Simulation summary

## cubic strontium titanium oxide (space group Pm-3m, no. 221), Pm dopant on a Sr site
r²SCAN with HSE06 band edges results
remark: further charges may be stable; The perfect crystal gains by a distortion that a defect or a carrier set off in another calculation, so it is probably unstable at 0 K, and these numbers are for the undistorted form; 4f levels left out
(+/0) defect level above the top of the valence band: 3.34 eV
(+/0) defect level below the bottom of the conduction band: 0.00 eV

## orthorhombic Cu$_{2}$MgSiSeS$_{3}$ (space group Pmn2$_{1}$, no. 31)
DFT-HSE06 results
computed minimum direct band gap: 2.81 eV
computed band-gap energy (incl. SOC): 2.77 eV

## Mg2MnVN4 (space group Pmn21)
DFT-r2SCAN results
EFG V$_{zz}$ (Mg): 0.99 ×10²¹ V/m²
EFG asymmetry (Mg): 0.69
Mg quadrupolar coupling magnitude: 4.74 MHz
highest-frequency Mg NQR line: 1.32 MHz
EFG V$_{zz}$ (Mn): 4.86 ×10²¹ V/m²
EFG asymmetry (Mn): 0.65

## tetragonal Pb$_{4}$CdTe$_{5}$ (space group I4/mmm, no. 139)
r²SCAN+rVV10 results
ΔE(VB1–VB2): 0.06 eV

## tetragonal Nb$_{2}$Co$_{2}$GaBi (space group I-42d, no. 122)
TM results
computed energy band gap: 1.0 eV

## hexagonal Ta$_{2}$Fe$_{3}$Pt (space group P6$_{3}$/mmc, no. 194)
DFT-r2SCAN results
DOS(E$_{F}$): 0.97 per eV per atom

## SrCaZn2F8 (space group I-4)
DFT-r2SCAN results
phonon frequency ω of the mode with the highest Raman intensity: 479 cm^-1
percentage share of the strongest Raman line in the spectrum's area: 27
Raman efficiency of the strongest peak: 11 ×10⁻⁹ per cm per sr
Raman scattering efficiency integrated over the whole spectrum: 41 ×10⁻⁹ per cm per sr
mean optical dielectric constant: 2.25

## orthorhombic Bi$_{4}$Cu$_{4}$S$_{9}$ (space group Pnma, no. 62), missing S atom, 4c site at fractional coordinates (0.19, 0.25, 0.25), growth optimized for forming this defect
r²SCAN with HSE06 band edges results
remark: further charges may be stable
E$_{form}$ at the VBM (q = 0): 0.61 eV
E$_{form}$ at the VBM (q = -1): 1.76 eV
E$_{form}$ at the VBM (q = -2): 2.78 eV

## BiFeF6 (space group R-3)
r²SCAN+U results
hull distance: 54 meV per atom
crystal density: 5.17 g/cm3
heat of formation with spin-orbit effects included: -2.501 eV/atom

## triclinic C$_{6}$H$_{8}$GdNO$_{9}$S (space group P-1, no. 2)
r²SCAN+rVV10 results
saturation magnetisation μ_0M_s: 0.30 T

## tetragonal KBiTi$_{2}$O$_{6}$ (space group I4mm, no. 107)
DFT-r2SCAN results
V/N: 13 A^3/atom

## cubic Ge$_{3}$P$_{4}$ (space group P-43m, no. 215)
DFT-r2SCAN results
lattice parameter along the a axis: 5.225 Å

## rhombohedral Sr$_{2}$BiIrO$_{6}$ (space group R-3, no. 148)
DFT-r2SCAN results
electron DOS mass m$_{de}$: 13 m_0
effective conduction band density of states (300 K): 1.1e+21 cm⁻³
energy of the next same-spin conduction band above the lowest conduction band: 0.00 eV
effective mass of holes: 2.5 m_0
hole DOS effective mass: 6.2 m_0
effective density of states at the valence band edge at room temperature: 3.8e+20 cm⁻³

## layered antiperovskite Li$_{7}$O$_{2}$Br$_{3}$
DFT-r2SCAN results
ΔE(VB1–VB2): 0.00 eV

## tetragonal BeCdGe$_{2}$P$_{4}$ (space group I-4, no. 82), Sb dopant on a Ge site, Wyckoff position 2b at (0, 0, 0.5)
r²SCAN with HSE06 band edges results
(+/0) defect level above the top of the valence band: 1.11 eV
(+/0) defect level below the bottom of the conduction band: 0.61 eV
(0/-) defect level above the top of the valence band: 1.43 eV
(0/-) defect level below the bottom of the conduction band: 0.29 eV

## tetragonal CaInN (space group P4/nmm, no. 129)
PET-MAD-S 1.6 (machine-learned potential) results
lowest ω$_{opt}$(Γ) (< 0 if imaginary): 101.0 cm^-1

## film of a-Si$_{0.8}$Ta$_{0.2}$O$_{2.1}$ on 4H-SiC
r²SCAN with hybrid band edges results
remark: a learned potential made the glass
valence band offset (VBO, barrier for holes): 3.186 eV

## LaCu2Si (space group R-3m)
DFT-r2SCAN results
plasma energy ħω_p: 4.90 eV
√⟨v_F²⟩: 5.20 ×10⁵ m/s
electrical resistivity times electron MFP: 11.8 ×10⁻¹⁶ Ω m²
minimum unscreened plasma frequency: 3.45 eV
max. plasma freq.: 5.48 eV
resistivity scaling figure of merit ρλ for the best axis: 9.74 ×10⁻¹⁶ Ω m²

## trigonal Mn$_{6}$CN$_{2}$ (space group P-31m, no. 162), 15 GPa
DFT-r2SCAN results
total magnetic moment per atom: 1.6 μB/atom

## tetragonal LaPt$_{2}$P$_{2}$ (space group P4/nmm, no. 129)
DFT-r2SCAN results
N(E$_{F}$) including spin-orbit coupling: 0.28 per eV per atom
cohesive energy including spin-orbit coupling: 5.30 eV/atom

## triclinic CuVSb$_{2}$S$_{6}$ (space group P1, no. 1)
r²SCAN+rVV10 results
crystal density: 3.97 g/cm3
decomposition energy (negative if stable): 130 meV per atom
atomization energy per atom: 3.74 eV/atom

## cubic cadmium(II) telluride, Ru dopant on a Cd site
DFT-HSE06 results
ZPL position for electron capture by a center of charge +1: 0.99 eV
Franck–Condon shift for electron capture at charge +1: 0.29 eV
average phonon energy for electron capture in charge state +1: 15 meV
lower limit of the Huang-Rhys parameter for electron capture at q = +1: 19.0
classical barrier height E$_{b}$ for radiationless electron capture at defect charge +1: 0.44 eV
peak photon energy emitted if electron capture by the +1 charge state is radiative: 0.71 eV

## monoclinic Ti$_{8}$BiSb$_{2}$ (space group C2/m, no. 12)
DFT-r2SCAN results
EFG V$_{zz}$ (Bi): 15.7 ×10²¹ V/m²
EFG asymmetry (Bi): 0.23
Bi quadrupolar coupling magnitude: 160 MHz
highest-frequency Bi NQR line: 26.6 MHz
EFG V$_{zz}$ (Sb): 4.98 ×10²¹ V/m²
EFG asymmetry (Sb): 0.20

## β-As2Te3 (space group R-3m), electrons
HSE06+SOC results
thermopower at room temperature for a doping level of 1e+18 cm⁻³: -377 μV/K
thermopower at room temperature for a doping level of 1e+19 cm⁻³: -198 μV/K
thermopower at room temperature for a doping level of 1e+20 cm⁻³: -90 μV/K
thermopower at room temperature for a doping level of 1e+21 cm⁻³: -40 μV/K

## rhombohedral In$_{4}$Al$_{3}$As$_{2}$P$_{5}$ (space group R3m, no. 160)
DFT-HSE06 results
computed minimum direct energy gap: 1.456 eV
orientationally averaged effective hole mass (harmonic average): 0.263 m_0

## tetragonal CoPt$_{2}$Al$_{5}$ (space group I4/mmm, no. 139)
MACE-MPA-0 (machine-learned potential) results
V/N: 14 A^3/atom

## tetragonal LaMgZnIn$_{2}$ (space group I-4m2, no. 119)
DFT-r2SCAN results
electron occupation of the 5s subshell per indium atom: 1.3
DOS-weighted average of E − E$_{F}$ over occupied In 5s states: -5.92 eV
electron occupation of the 5p subshell per indium atom: 2.9
DOS-weighted average of E − E$_{F}$ over occupied In 5p states: -2.17 eV

## monoclinic potassium molybdate(VI) (space group C2/m, no. 12)
DFT-r2SCAN results
C$_{46}$: 0.8 GPa

## ScSe/β-Ga$_{2}$O$_{3}$(001) metal-semiconductor junction
r²SCAN with HSE06 band edges results
remark: this method failed its lab check
Schottky barrier to the conduction band: -0.13 eV
Schottky barrier to the valence band: 4.32 eV

## monoclinic K$_{2}$CrF$_{5}$ (space group C2/c, no. 15)
DFT-HSE06 results
computed energy band gap: 5.3 eV

## LaPt10Bi (space group Pmmm)
DFT-r2SCAN results
mean Bader effective charge Q$_{B}$ of La: 1.81 e
mean Bader effective charge Q$_{B}$ of Pt: -0.29 e
mean Bader effective charge Q$_{B}$ of Bi: 1.13 e

## Fm-3m CdO(100) on R-3m RbLaO2(10-14)
r²SCAN+rVV10 results
interfacial work of separation: 0.798 J/m^2
smallest cross-interface atomic separation: 2.23 Å
potential step due to the interface dipole: 1.20 eV